Computed values

Y4CoGa [C2/c] by DFT (r2SCAN) => energy above hull 69 meV/atom, cohesive energy 4.26 eV/atom, states at Fermi level 0.65 per eV per atom, unenhanced Sommerfeld coefficient 9.12 mJ/(mol K²), density 5.13 g/cm³
MoWO5 [Amm2] by PBEsol+DMFT => electronic heat capacity coefficient γ 8.848 mJ/(mol K²)
CsVSe2 [C2/c] by PBEsol+DMFT => electronic heat capacity coefficient γ 61.72 mJ/(mol K²)
Si0.77Mg0.23O0.423N0.898 glass by r²SCAN+rVV10 (remark: a learned potential made the glass) => vibrational entropy at 300 K 1.43 k_B per atom, zero-point energy 103 meV/atom
CuGaI3Br [P1] by r²SCAN+rVV10 => vibrational entropy (50 K) 64.8 J/(mol K), vibrational entropy (100 K) 135.6 J/(mol K), vibrational entropy (200 K) 226.2 J/(mol K), vibrational entropy (298 K) 283.2 J/(mol K), vibrational entropy (600 K) 386.4 J/(mol K), vibrational entropy (1000 K) 462.6 J/(mol K)
Mg3Ir3Cu2B [P-62m] by DFT (r2SCAN) => energy above hull 54 meV/atom, cohesive energy 4.85 eV/atom, states at Fermi level 0.37 per eV per atom, unenhanced Sommerfeld coefficient 7.83 mJ/(mol K²), density 10.95 g/cm³, formation energy with spin-orbit coupling -0.340 eV/atom
LaAu2Al4 [Pnma] by DFT (r2SCAN) => energy above hull 53 meV/atom, cohesive energy 4.23 eV/atom, states at Fermi level 0.24 per eV per atom, unenhanced Sommerfeld coefficient 3.99 mJ/(mol K²), density 7.98 g/cm³, formation energy with spin-orbit coupling -0.667 eV/atom
Sc4Ru3Ga [R-3m] by DFT (r2SCAN) => energy above hull 7 meV/atom, cohesive energy 5.38 eV/atom, states at Fermi level 0.49 per eV per atom, unenhanced Sommerfeld coefficient 9.20 mJ/(mol K²), density 6.84 g/cm³
V12Sn3As [Pmmm] by DFT (r2SCAN) => energy above hull 36 meV/atom, cohesive energy 4.50 eV/atom, states at Fermi level 0.90 per eV per atom, unenhanced Sommerfeld coefficient 33.9 mJ/(mol K²), density 7.37 g/cm³, formation energy with spin-orbit coupling -0.206 eV/atom
BiInIrO6 [P-31c] by DFT (r2SCAN) => isochoric heat capacity (50 K) 42.3 J/(mol K), isochoric heat capacity (100 K) 83.7 J/(mol K), isochoric heat capacity (200 K) 144.9 J/(mol K), isochoric heat capacity (298 K) 178.2 J/(mol K), isochoric heat capacity (600 K) 210.6 J/(mol K), isochoric heat capacity (1000 K) 219.6 J/(mol K)
MgV2Ni9 [P4/mmm] by DFT (r2SCAN) => energy above hull 9 meV/atom, cohesive energy 4.59 eV/atom, states at Fermi level 0.24 per eV per atom, unenhanced Sommerfeld coefficient 6.8 mJ/(mol K²), density 8.16 g/cm³
FeB2 [Pmmn] by DFT (r2SCAN) => energy above hull 65 meV/atom, cohesive energy 5.79 eV/atom, states at Fermi level 0.18 per eV per atom, unenhanced Sommerfeld coefficient 1.26 mJ/(mol K²), density 5.65 g/cm³